Crystal & Symmetry & Case & Method & Remark & Result \\
\hline
cubic Nb(100) contact on tetragonal BaHCl(001) & - & - & r2SCAN+rVV10 with HSE06 band edges & this method failed a lab check: a barrier's change between two metals on one substrate & E$_{c}$ − E$_{F}$ at the interface 0.748 eV; E$_{F}$ − E$_{v}$ at the interface 3.69 eV \\
zinc blende ZnSe & F$\bar{4}$3m, no. 216 & bands: hse06, direction: fastest, kelvin: 300, field: 100, length: 50, mass: 0.14, screening: 0.056 & ensemble Monte Carlo (on r2SCAN's valleys corrected by HSE06, with an input set by hand) & with an input chosen by hand & peak drift velocity v$_{p}$ of electrons 1.72 10⁷ cm/s; field E at which electron v$_{d}$ reaches 90% of v$_{max}$ 29 kV/cm; electron peak-velocity field 37 kV/cm; electron drift velocity reduction from E$_{peak}$ to 2E_peak 33 %; electron v$_{d}$ (100 kV/cm) 0.96 10⁷ cm/s; mean electron energy ⟨E⟩ (F = 100 kV/cm) 1.139 eV \\
Ca-Pt-Al compound CaPtAl & P$\bar{6}$2m, no. 189 & - & DFT (PBEsol) & - & formation energy from the elements -0.89 eV per atom \\
Pa-3 PdAs2(110) on F-43m BAs(110) & - & - & r2SCAN+rVV10 with HSE06 band edges & this method failed a lab check: a barrier's change between two metals on one substrate & E$_{c}$ − E$_{F}$ at the interface 1.58 eV; E$_{F}$ − E$_{v}$ at the interface 0.17 eV \\
amorphous Ga-Sn-Zn-O (cation ratio Ga:Sn:Zn = 53:36:11) & - & - & r2SCAN with HSE06's shift & a learned potential made the glass & RI at 633 nm 1.981 \\
Ta-Al compound TaAl$_{8}$ & I4/mmm, no. 139 & - & DFT (PBEsol) & - & density of electronic states g(E) within roughly 0.2 eV on either side of the Fermi level 0.579 states/eV per atom \\
Mg-Ni-In compound MgNi$_{4}$In & F$\bar{4}$3m, no. 216 & - & DFT (r2SCAN) & - & K$_{0}$ 149 GPa \\
BaTa2O6 & Pbam & holes & r2SCAN + SOC & - & max. power factor/τ (T = 300 K) 14 ×10¹⁰ W/(m K² s); max. power factor/τ (T = 600 K) 31 ×10¹⁰ W/(m K² s); max. power factor/τ (T = 900 K) 43 ×10¹⁰ W/(m K² s) \\
K-Ni-In compound KNi$_{2}$In$_{9}$ & P6/mmm, no. 191 & - & DFT (r2SCAN) & - & average atomic basin volume of potassium from Bader analysis 23.2 Å³; average atomic basin volume of nickel from Bader analysis 15.7 Å³; average atomic basin volume of indium from Bader analysis 25.8 Å³ \\
calcium zinc germanide (Ca$_{2}$Zn$_{3}$Ge) & P$\bar{6}$m2, no. 187 & - & r2SCAN+rVV10 & - & ⟨γ⟩_Wulff 0.823 J/m^2; fraction of the Wulff shape covered by the predominant {hkl} family 93 %; flatness of the crystal's equilibrium form 1.26; elongation of the equilibrium crystal shape 1; equilibrium crystal shape (ECS) sphericity Ψ 0.89; formation energy E$_{f}$ of 5 nm NPs -0.273 eV per atom \\
Ti-Ag-Au compound TiAg$_{3}$Au$_{12}$ & P4/mmm, no. 123 & - & DFT (r2SCAN) & - & net magnetization 0.00 μB per atom \\
calcium gallium nitride (Ca$_{3}$Ga$_{2}$N$_{4}$) & C2/c, no. 15 & - & r2SCAN shifted to the HSE06 gap & - & long-wavelength index of refraction 2.31; clamped-ion dielectric permittivity ε(∞) 5.34; real part of the complex refractive index at 589 nm 2.41; zero-frequency electronic birefringence Δn(0) 0.077; birefringence (λ = 589 nm) 0.081; Abbe number 17 \\